Simulation summary

EAM (force field) predicts that TiCoPtAl [Pmmm] (remark: doubtful: it relaxed to a cell whose proportions differ from the given one's by over 8%) has a cell volume V (4 atoms) of 58.66 Å³ and a volume per atom of 14.67 Å³.
DFT-HSE06 predicts that Cs2CaGe4 [R3] has a cell volume (hexagonal axes) of 767.1 Å³ and a number of formula units Z of 3.
DFT-r2SCAN predicts that ScGa4N5 [Cmc21] has a unit cell volume of 476.8 Å³ and a number of formula units Z of 4.
DFT (LDA) predicts that rutile vanadium dioxide has a unit cell volume (6 atoms) of 55.73 Å³.
DFT-r2SCAN gives CeTh5N6 [C2/m] a cell volume V (24 atoms) of 412.3 Å³.
RPBE predicts that cubic FeV2O4 has a volume of the conventional unit cell of 613.2 Å³ and a number of formula units Z of 8.
DFT-r2SCAN gives nickel selenide [P42/mmc] a unit cell volume (Z = 2) of 74.03 Å³.
DFT-PBE gives TiCo2Al [P4/mmm] a unit cell volume of 50.06 Å³ and a number of formula units Z of 1.